First-principles data

Crystal	Space group	Method	Result
C15 ZrCo2	-	r²SCAN	unit-cell volume 335.0 Å³; number of formula units Z 8; volume per atom 13.96 Å³
Na4 S1 Se3 Sr2	#8	PBEsol	unit-cell volume (20 atoms) 528.3 Å³; volume per atom 26.41 Å³